DFT results

Compound & Space group & Method & Result \\
\hline
cubic HfPd$_{3}$ & Pm$\bar{3}$m & DFT-LDA & volume of the conventional unit cell (Z = 1) 60.27 Å³ \\
trigonal In$_{3}$P$_{2}$As & P3m1 & r²SCAN & volume of the conventional unit cell 159.9 Å³; number of atoms in the cell 6; volume per atom 26.64 Å³ \\
orthorhombic TiZrPb$_{2}$O$_{6}$ & Pmm2 & GGA-PBEsol & cell volume V 135.9 Å³; number of atoms in the cell 10 \\
CaCo2SiGe & Fmm2 & HISS & volume of the conventional unit cell (Z = 4) 301.3 Å³; volume per atom 15.06 Å³ \\
orthorhombic GaMnB$_{3}$O$_{7}$ & Cmme & PBE+U & unit-cell volume (48 atoms) 421.9 Å³ \\
tetragonal TaInCa$_{2}$O$_{6}$ & P4/mmm & GGA-PBE & cell volume V 136.8 Å³; number of formula units Z 1 \\
MgGe4Se5 & R-3m & r²SCAN+rVV10 & volume of the conventional unit cell (hexagonal axes) 652.8 Å³; number of atoms in the cell 30 \\
trigonal GaNbTiC & P$\bar{3}$m1 & r²SCAN & unit-cell volume (Z = 2) 112.3 Å³ \\
wolframite-type TaScO$_{4}$ & - & r²SCAN+D3(BJ)-ATM & cell volume V 138.9 Å³; number of atoms in the cell 12 \\
KAsTe2 & C2 & r²SCAN+rVV10 & unit-cell volume 565.6 Å³; number of atoms in the cell 16 \\
triclinic AlGa$_{2}$InO$_{6}$ & P1 & MACE-MPA-0 (machine-learned potential) & unit-cell volume (10 atoms) 114.0 Å³; volume per atom 11.40 Å³ \\
trigonal Al$_{8}$CdAg & P$\bar{3}$m1 & r²SCAN & cell volume V 333.0 Å³; number of formula units Z 2 \\
InBNP & P3m1 & DFT-LDA & volume of the conventional unit cell 54.27 Å³; number of atoms in the cell 4 \\
orthorhombic Al$_{8}$Ni$_{2}$Ca & Pbam & r²SCAN & cell volume (44 atoms) 709.3 Å³; volume per atom 16.12 Å³ \\
monoclinic NbZrTa$_{4}$C$_{2}$N$_{4}$ & Cm & r²SCAN & cell volume 287.6 Å³; number of formula units Z 2; volume per atom 11.98 Å³ \\
tetragonal RuNi$_{2}$LaB & P4/mmm & r²SCAN & cell volume V (5 atoms) 70.60 Å³ \\
tetragonal ordered Ti$_{0.5}$Zr$_{0.5}$C & P4/mmm & GGA-PBEsol & volume of the conventional unit cell (4 atoms) 45.60 Å³ \\
RbBe2(BO3)F2 & R32 & HSE & unit cell volume (hexagonal axes) 346.1 Å³; number of atoms in the cell 27 \\
tetragonal ordered CaSe$_{0.8}$Te$_{0.2}$ & I4/m & SevenNet-l3i5 (machine-learned potential) & unit cell volume 555.0 Å³; number of atoms in the cell 20 \\
In2PbP2 & Cmcm & GGA-PBE & cell volume V (Z = 4) 527.6 Å³ \\
cubic Pd$_{4}$LaSb$_{12}$ & Im$\bar{3}$ & r²SCAN & unit cell volume 876.2 Å³; number of formula units Z 2; volume per atom 25.77 Å³ \\
Mn7SbO8(AsO4) & Imma & r²SCAN+U & unit cell volume (84 atoms) 1026 Å³ \\
monoclinic Al$_{2}$BeSiN$_{4}$ & Pc & HSE06+D3 & unit cell volume 145.4 Å³; number of formula units Z 2; volume per atom 9.090 Å³ \\
GdLuAs2 & R-3m & r²SCAN & unit cell volume (hexagonal axes, 12 atoms) 289.9 Å³ \\
trigonal PtNa$_{2}$C$_{6}$N$_{6}$ & P$\bar{3}$1m & PET-OMAD-S (machine-learned potential) & volume of the unit cell 260.2 Å³; number of atoms in the cell 15; volume per atom 17.35 Å³ \\
tetragonal CuAg$_{2}$SrF$_{8}$ & I$\bar{4}$ & r²SCAN & conventional cell volume (Z = 2) 315.9 Å³ \\
tetragonal K$_{2}$TeF$_{6}$ & P4$_{2}$/mnm & r²SCAN & unit cell volume (Z = 2) 362.2 Å³; volume per atom 20.12 Å³ \\
MgAuAl & Pnma & GGA-PBE & unit-cell volume 221.3 Å³; number of atoms in the cell 12 \\
trigonal Sn$_{2}$NiAuCu & P3m1 & PET-OMat-S (machine-learned potential) & volume of the conventional unit cell (Z = 1) 90.68 Å³ \\
In7Si & R-3m & r²SCAN & cell volume V (hexagonal axes, Z = 12) 2543 Å³ \\
orthorhombic CdYCsSe$_{3}$ & Cmcm & revPBE+D3 & unit cell volume 738.0 Å³; number of atoms in the cell 24 \\
orthorhombic Ca$_{7}$Ge$_{3}$O$_{2}$ & Cmmm & r²SCAN & unit cell volume (24 atoms) 516.7 Å³; volume per atom 21.53 Å³ \\